DFT results

compound; space group; functional; result
Ag2PbPdBr8; P2/m, monoclinic; r²SCAN+rVV10; "Pd–Br nearest-neighbor distance 2.52 Å; Ag–Br nearest-neighbor distance 2.77 Å; Pb–Br nearest-neighbor distance 2.92 Å"
Sr2Pd6Ge3; P-62m, hexagonal; DFT (r2SCAN); "Pd–Ge nearest-neighbor distance 2.47 Å; Sr–Pd nearest-neighbor distance 3.11 Å"
TiW2Si6; C222, orthorhombic; DFT (r2SCAN); "nearest-neighbour spacing d(Si–Si) 2.49 Å; Ti–Si nearest-neighbor distance 2.54 Å; W–Si nearest-neighbor distance 2.56 Å"
Ba2ICl3; P-4m2, tetragonal; r²SCAN+rVV10; "Ba–Cl nearest-neighbor distance 3.19 Å; Ba–I nearest-neighbor distance 3.37 Å"